We ran PBE+D3 on full-Heusler Ru2MnSi and found that its unit cell volume is 200.8 Å³ and its number of atoms in the cell is 16. We ran MS-PBEl on InGaAl4P2Sb4 (Cm) and found that its unit cell volume (24 atoms) is 658.1 Å³. We ran PET-OMat-S (machine-learned potential) on Hf2LuCo9 (R-3m) and found that its unit cell volume (hexagonal axes, Z = 3) is 476.3 Å³. We ran r2SCAN+SOC on Ta3MoSi2 (#42) and found that its unit cell volume (Z = 4) is 374.9 Å³.